At the PBEsol+DMFT level, the (1 0 0) surface plane of tetragonal Co2Ni [I4/mmm, #139] (6.1 Å film) shows an electronic specific heat coefficient of 88.71 mJ/(mol K²).